formula & symmetry & theory & volume [Å^3/atom] \\
\hline
C1 Hf1 O1 Sr1 & R3m, no. 160 & GGA-PBE & 15.2 \\